Computed values

crystal, symmetry, theory, result
AlGaO3, R3c, r2SCAN meta-GGA, "cell volume (hexagonal axes, Z = 6) 272.0 Å³"
hexagonal TaNiGa intermetallic, No. 187, DFT (PBEsol), cell volume 41.84 Å³; number of atoms in the cell 3
Ba2SiGeO6, P21, MACE-MPA-0 (machine-learned potential), unit-cell volume 346.2 Å³; number of formula units Z 2
tetragonal Cs4S4Si, No. 137, r2SCAN+rVV10, unit-cell volume (Z = 2) 628.0 Å³